Simulation summary

Cr₅W₂ (I4/mmm) by GGA-PBEsol => unit cell volume (14 atoms) 175.8 Å³
BaSrSn (Imm2) by MACE-MPA-0 (machine-learned potential) => unit-cell volume 517.7 Å³, number of atoms in the cell 12